{"formula": "LaCo6Si4", "sg": "P-6m2", "xc": "r2SCAN meta-GGA", "unit cell volume [Å³]": 138.9, "number of formula units Z": 1, "volume per atom [Å³]": 12.63}